Crystal & Theory & Minimum anti-site pair energy [eV] \\
\hline
CaF2-type PtAl2 & r2SCAN & 3.32 \\